Computed values

orthorhombic MgB₁₂C₂
functional: r²SCAN
formation energy: -0.2 eV atom⁻¹

SrCaSn2O6 (space group Imm2)
functional: r²SCAN
formation energy: -2.5 eV atom⁻¹

WRu₂Ir (space group Cmcm, No. 63)
functional: MACE-MPA-0 (machine-learned potential)
formation energy: -0.2 eV atom⁻¹

CaCuCl3 (space group C2/c)
functional: r2SCAN+rVV10
formation energy: -1.9 eV atom⁻¹

Ga2AlP2As (space group Cm)
functional: LDA
formation energy: -0.4 eV atom⁻¹

YIr2Ga2 (space group P4/nmm)
functional: r²SCAN
formation energy: -0.8 eV atom⁻¹

gallium selenide (space group Pnnm, No. 58)
functional: HSE06+D3
formation energy: -0.6 eV atom⁻¹
observed: GaSe (phase not stated): formation enthalpy = -161.2 kJ/mol

FrMnF₄·2H₂O (space group C2/c, No. 15)
functional: r2SCAN+U
formation energy: -2.0 eV atom⁻¹

TiTa₂AgZnSn₂Ge (space group P4bm, No. 100)
functional: r²SCAN
formation energy: -0.1 eV atom⁻¹

CsTbCdSe3 (space group Cmcm)
functional: LAK
formation energy: -1.6 eV atom⁻¹

Cu₇Se₄ (space group C2/m, No. 12)
functional: r²SCAN
formation energy: -0.1 eV atom⁻¹

Ag2BiGeS4 (space group Pmn21)
functional: r2SCAN+rVV10
formation energy: -0.2 eV atom⁻¹